Calculated properties

crystal	space group	functional	spin magnetization [T]
Fe<sub>4</sub>Co<sub>3</sub>	I4/mmm, No. 139	r2SCAN with spin–orbit coupling	2.48